sodium gallium chloride Na<sub>4</sub>GaCl<sub>5</sub> (C2/m, monoclinic)
functional: DFT-HSE06
average of the 6 shortest interatomic distances from the Cl site: 2.877 Å